Computed values

crystal, space group, functional, result
Au1 Mn1, Pm-3m, LDA, cell volume 29.53 Å³; number of formula units Z 1; volume per atom 14.76 Å³
RuNiCu2, R3m, MACE-MPA-0 (machine-learned potential), cell volume (hexagonal axes) 148.5 Å³; number of formula units Z 3
Ti4ZrS10, P-3m1, optPBE-vdW, cell volume 310.3 Å³; number of atoms in the cell 15
Cu2 Ga1 Ge3 Sr2, Amm2, optB88-vdW, cell volume 350.4 Å³; number of formula units Z 2